First-principles data

Task: estimate the DFT (r2SCAN) result for Er₄Rh₇Ge₆ in Im3̄m, no. 229.
Answer: mean Bader basin volume (Er) 14.2 Å³, mean Bader basin volume (Rh) 18.2 Å³ and mean Bader basin volume (Ge) 17.0 Å³

Q: What does DFT (r2SCAN) give for Y₃Co₂Ga in P4/mmm, no. 123?
A: The mean Bader basin volume (Y) is 16.3 Å³, the mean Bader basin volume (Co) is 24.2 Å³ and the mean Bader basin volume (Ga) is 27.5 Å³.

Task: estimate the DFT (r2SCAN) result for K₃Na₃N₂O₈ in Pbcn, no. 60.
Answer: mean Bader basin volume (K) 18.3 Å³, mean Bader basin volume (Na) 8.1 Å³, mean Bader basin volume (N) 4.1 Å³ and mean Bader basin volume (O) 14.4 Å³

Task: estimate the DFT (r2SCAN) result for Zr3C2As in P63/mmc.
Answer: mean Bader basin volume (Zr) 12.5 Å³, mean Bader basin volume (C) 15.4 Å³ and mean Bader basin volume (As) 23.6 Å³

Task: estimate the DFT (r2SCAN) result for ordered Hf₀.₆₂₅Zr₀.₃₇₅ in Pmm2, no. 25.
Answer: mean Bader basin volume (Hf) 23.4 Å³ and mean Bader basin volume (Zr) 21.8 Å³

Task: estimate the DFT (r2SCAN) result for Ca₂NbO₃N in Cmc2₁, no. 36.
Answer: mean Bader basin volume (Ca) 12.3 Å³, mean Bader basin volume (Nb) 10.2 Å³, mean Bader basin volume (O) 15.7 Å³ and mean Bader basin volume (N) 17.0 Å³

Task: estimate the DFT (r2SCAN) result for KTlOs₂O₈ in C2/m, no. 12.
Answer: mean Bader basin volume (K) 20.0 Å³, mean Bader basin volume (Tl) 31.4 Å³, mean Bader basin volume (Os) 13.7 Å³ and mean Bader basin volume (O) 18.9 Å³

Task: estimate the r2SCAN+rVV10 result for LiSrSeCl in R3̄m, no. 166.
Answer: mean Bader basin volume (Li) 4.0 Å³, mean Bader basin volume (Sr) 18.9 Å³, mean Bader basin volume (Se) 45.1 Å³ and mean Bader basin volume (Cl) 33.1 Å³

Q: What does r2SCAN+rVV10 give for Na2LiAgI4 in Pmn21?
A: The mean Bader basin volume (Na) is 11.1 Å³, the mean Bader basin volume (Li) is 4.1 Å³, the mean Bader basin volume (Ag) is 25.7 Å³ and the mean Bader basin volume (I) is 59.6 Å³.

Q: What does r2SCAN+U give for Na₂NpF₈ in I4/mmm, no. 139?
A: The mean Bader basin volume (Na) is 8.2 Å³, the mean Bader basin volume (Np) is 13.1 Å³ and the mean Bader basin volume (F) is 15.1 Å³.

Task: estimate the r2SCAN+U result for FeReF₆ in C2/m, no. 12.
Answer: mean Bader basin volume (Fe) 9.6 Å³, mean Bader basin volume (Re) 11.7 Å³ and mean Bader basin volume (F) 15.0 Å³

Q: What does DFT (r2SCAN) give for MgRh₂Zn₈ in C2/m, no. 12?
A: The mean Bader basin volume (Mg) is 6.2 Å³, the mean Bader basin volume (Rh) is 18.7 Å³ and the mean Bader basin volume (Zn) is 14.7 Å³.

Task: estimate the r2SCAN+U result for Li₂CrVO₄ in P2/m, no. 10.
Answer: mean Bader basin volume (Li) 2.9 Å³, mean Bader basin volume (Cr) 7.5 Å³, mean Bader basin volume (V) 7.6 Å³ and mean Bader basin volume (O) 12.4 Å³

Task: estimate the DFT (r2SCAN) result for Cu₆Zn₃Ga in P2₁/m, no. 11.
Answer: mean Bader basin volume (Cu) 12.3 Å³, mean Bader basin volume (Zn) 12.2 Å³ and mean Bader basin volume (Ga) 13.1 Å³

Q: What does r2SCAN+U give for NaFe2Mo3O12 in P-1?
A: The mean Bader basin volume (Na) is 9.1 Å³, the mean Bader basin volume (Fe) is 8.5 Å³, the mean Bader basin volume (Mo) is 11.0 Å³ and the mean Bader basin volume (O) is 16.5 Å³.

Task: estimate the DFT (r2SCAN) result for PdPt₂Zn₄ in I4/mmm, no. 139.
Answer: mean Bader basin volume (Pd) 18.1 Å³, mean Bader basin volume (Pt) 20.1 Å³ and mean Bader basin volume (Zn) 12.4 Å³

Q: What does DFT (r2SCAN) give for La₂Au₆Si₃ in P6̄2m, no. 189?
A: The mean Bader basin volume (La) is 21.1 Å³, the mean Bader basin volume (Au) is 23.6 Å³ and the mean Bader basin volume (Si) is 14.1 Å³.

Q: What does r2SCAN+U+rVV10 give for Rb2Fe2Br7 in P1?
A: The mean Bader basin volume (Rb) is 28.8 Å³, the mean Bader basin volume (Fe) is 13.2 Å³ and the mean Bader basin volume (Br) is 40.1 Å³.

Q: What does r2SCAN+rVV10 give for Cs₂SrCaBi₂ in P4̄m2, no. 115?
A: The mean Bader basin volume (Cs) is 46.2 Å³, the mean Bader basin volume (Sr) is 23.1 Å³, the mean Bader basin volume (Ca) is 18.3 Å³ and the mean Bader basin volume (Bi) is 71.8 Å³.

Q: What does r2SCAN+rVV10 give for TlThCl₅ in Immm, no. 71?
A: The mean Bader basin volume (Tl) is 34.1 Å³, the mean Bader basin volume (Th) is 20.2 Å³ and the mean Bader basin volume (Cl) is 35.5 Å³.

Task: estimate the DFT (r2SCAN) result for RhPt₂Zn in Cmmm, no. 65.
Answer: mean Bader basin volume (Rh) 13.8 Å³, mean Bader basin volume (Pt) 16.7 Å³ and mean Bader basin volume (Zn) 10.1 Å³

Q: What does DFT (r2SCAN) give for HfNb₃Cr₈ in P3m1, no. 156?
A: The mean Bader basin volume (Hf) is 13.5 Å³, the mean Bader basin volume (Nb) is 15.2 Å³ and the mean Bader basin volume (Cr) is 13.7 Å³.

Task: estimate the r2SCAN+rVV10 result for RhIn6Bi2 in P-62m.
Answer: mean Bader basin volume (Rh) 21.2 Å³, mean Bader basin volume (In) 23.8 Å³ and mean Bader basin volume (Bi) 32.8 Å³

Q: What does DFT (r2SCAN) give for HfCrIn5 in P4/mmm?
A: The mean Bader basin volume (Hf) is 18.2 Å³, the mean Bader basin volume (Cr) is 14.5 Å³ and the mean Bader basin volume (In) is 24.7 Å³.